Compound & Symmetry & Theory & ΔE$_{hull}$ [meV/atom] & Cohesive energy of the solid [eV/atom] & N(E$_F$) [per eV per atom] & Band value of the electronic specific heat coefficient [mJ/(mol K²)] & Volumetric mass density [g cm⁻³] & Formation energy per atom including spin-orbit coupling [eV/atom] \\
\hline
Th$_6$PSe$_3$S$_2$ & C2/m, No. 12 & r2SCAN+rVV10 & 0.0 & 6.54 & 0.59 & 16.8 & 9.58 & -1.865 \\